{"formula": "AlCd3Ba2", "sg": "Pma2", "xc": "r2SCAN+rVV10", "volume of the conventional unit cell [Å³]": 361.7, "number of formula units Z": 2, "volume per atom [Å³]": 30.14}
{"formula": "Ga2Se3", "sg": "C2/m", "xc": "PET-MAD-S 1.6+D3(BJ) (machine-learned potential)", "unit-cell volume (Z = 4) [Å³]": 496.6}
{"formula": "Ni2RuW", "sg": "P4/mmm", "xc": "DFT-PBEsol", "volume of the unit cell [Å³]": 49.46, "number of formula units Z": 1}
{"formula": "wurtzite aluminum nitride", "sg": "P6_3mc", "xc": "DFT (LDA)", "conventional cell volume [Å³]": 41.08, "number of atoms in the cell": 4}
{"formula": "GaZn2Ca3", "sg": "P4/mmm", "xc": "DFT-PBEsol", "cell volume [Å³]": 141.4, "number of formula units Z": 1}
{"formula": "Sn3HfO8", "sg": "C2/m", "xc": "DFT (r2SCAN)", "volume of the conventional unit cell (24 atoms) [Å³]": 293.5}
{"formula": "CuKCl2F", "sg": "I4/mcm", "xc": "DFT (r2SCAN)", "volume of the conventional unit cell (20 atoms) [Å³]": 402.8}
{"formula": "Cu2K3O4", "sg": "Cmcm", "xc": "DFT (r2SCAN)", "volume of the conventional unit cell [Å³]": 591.5, "number of formula units Z": 4}
{"formula": "Bi5GaBa2", "sg": "I4mm", "xc": "r2SCAN+rVV10", "unit cell volume (Z = 2) [Å³]": 561.0}
{"formula": "ordered Ba0.2Sr0.8Te", "sg": "I4/mmm", "xc": "r2SCAN+rVV10", "unit-cell volume [Å³]": 767.2, "number of atoms in the cell": 20}
{"formula": "ordered Ta0.75Nb0.25MnCo2Sb2", "sg": "C2", "xc": "DFT (r2SCAN)", "unit-cell volume (48 atoms) [Å³]": 821.3}
{"formula": "spinel ZnCr2S4", "sg": "Fd-3m", "xc": "DFT (r2SCAN)", "volume of the unit cell [Å³]": 1002, "number of atoms in the cell": 56}
{"formula": "r-boron monosulfide", "sg": "R-3m", "xc": "rev-vdW-DF2", "unit cell volume (hexagonal axes, 12 atoms) [Å³]": 164.1, "volume per atom [Å³]": 13.67}
{"formula": "Sn2Ni3Hf2", "sg": "R3m", "xc": "DFT (r2SCAN)", "cell volume V (hexagonal axes) [Å³]": 350.5, "number of formula units Z": 3, "volume per atom [Å³]": 16.69}
{"formula": "HfZrGeSiO8", "sg": "Pm", "xc": "DFT-PBE", "unit cell volume [Å³]": 130.5, "number of formula units Z": 1, "volume per atom [Å³]": 10.87}
{"formula": "normal spinel magnesium orthostannate", "xc": "PET-OMat-S (machine-learned potential)", "unit cell volume [Å³]": 652.0, "number of atoms in the cell": 56}
{"formula": "Sc11Te16", "sg": "P2/m", "xc": "r2SCAN+rVV10", "conventional cell volume (Z = 2) [Å³]": 1585}
{"formula": "Ag4CaO3", "sg": "P-1", "xc": "DFT (r2SCAN)", "unit cell volume [Å³]": 267.5, "number of atoms in the cell": 16}
{"formula": "SnCuLi", "sg": "P6_3/mmc", "xc": "DFT-PBE", "unit-cell volume [Å³]": 103.5, "number of formula units Z": 2}
{"formula": "bismuth zinc oxyborate", "sg": "Pba2", "xc": "RPBE", "cell volume [Å³]": 628.3, "number of formula units Z": 4}
{"formula": "InNO4", "sg": "P3_121", "xc": "DFT (r2SCAN)", "unit cell volume (18 atoms) [Å³]": 179.0}
{"formula": "RhZr", "sg": "Pm-3m", "xc": "DFT-PBEsol", "cell volume (Z = 1) [Å³]": 34.43}
{"formula": "Ni3Li2O6", "sg": "C2/m", "xc": "DFT (r2SCAN)", "volume of the unit cell [Å³]": 197.6, "number of atoms in the cell": 22}
{"formula": "ordered In0.25Al0.75Sb", "sg": "Amm2", "xc": "DFT-PBEsol", "volume of the conventional unit cell [Å³]": 485.7, "number of atoms in the cell": 16, "volume per atom [Å³]": 30.36}
{"formula": "tungsten disilicide", "sg": "Fddd", "xc": "DFT-PBEsol", "volume of the conventional unit cell (24 atoms) [Å³]": 319.8}
{"formula": "Ca2HfZrAs4", "sg": "P2/m", "xc": "hybrid DFT (HSE06)", "cell volume V (8 atoms) [Å³]": 183.2}
{"formula": "PbCsBrCl2 perovskite", "sg": "P4/mmm", "xc": "DFT (r2SCAN)", "volume of the unit cell [Å³]": 191.2, "number of formula units Z": 1}
{"formula": "Mn3Fe2N3", "sg": "I4/mmm", "xc": "DFT (r2SCAN)", "unit-cell volume [Å³]": 166.4, "number of formula units Z": 2}
{"formula": "Hg4SSe2Te", "sg": "R3m", "xc": "N12", "volume of the unit cell (hexagonal axes) [Å³]": 720.1, "number of formula units Z": 3, "volume per atom [Å³]": 30.00}
{"formula": "ordered Sr0.5Ca0.5TiO3", "sg": "I-42m", "xc": "DFT (r2SCAN)", "cell volume V (20 atoms) [Å³]": 231.0, "volume per atom [Å³]": 11.55}
{"formula": "Cu2ZrNb", "sg": "P4mm", "xc": "MS-B86bl", "cell volume (4 atoms) [Å³]": 64.37, "volume per atom [Å³]": 16.09}
{"formula": "In4N3Sb", "sg": "Pmm2", "xc": "DFT (LDA)", "cell volume V (8 atoms) [Å³]": 150.0}